Simulation summary

[PBEsol+DMFT] trigonal Ni₂ZrAs₂ (#164): Sommerfeld coefficient γ = 8.675 mJ/(mol K²)
[PBEsol+DMFT] orthorhombic Fe₃B (#62), +0.5% strain applied along the [001] axis: Sommerfeld coefficient γ = 44.16 mJ/(mol K²)
[PBEsol+DMFT] orthorhombic Ru₂SrGe₂ (#70): Sommerfeld coefficient γ = 3.065 mJ/(mol K²)
[PBEsol+DMFT] orthorhombic NiMnSeS (#25): Sommerfeld coefficient γ = 12.060 mJ/(mol K²)
[PBEsol+DMFT] TiAl3-type Pd₃V, shear strain of +1.5% between the [100] and [001] directions: Sommerfeld coefficient γ = 15.868 mJ/(mol K²)
[PBEsol+DMFT] tetragonal Fe₂CaSi₂ (#139), -1% strain applied along the [100] axis: Sommerfeld coefficient γ = 44.955 mJ/(mol K²)
[PBEsol+DMFT] orthorhombic GaAl₂Mn₆V₃ (#71): Sommerfeld coefficient γ = 113.86 mJ/(mol K²)
[PBEsol+DMFT] rhombohedral CuLaO₃ (#167), biaxially strained by +0.5% in the (0001) plane: Sommerfeld coefficient γ = 3.730 mJ/(mol K²)